Calculated properties

When B2 ScMg (space group Pm-3m) is calculated with DFT (PBEsol), the logarithmic mean energy of the phonons that couple is 16.4 meV and the product of λ and the phonons' mean square energy is 136 meV². We ran DFT (PBEsol) on LuPtSn (space group P-62m) and found that its logarithmic mean energy of the phonons that couple is 7.7 meV and its product of λ and the phonons' mean square energy is 32 meV².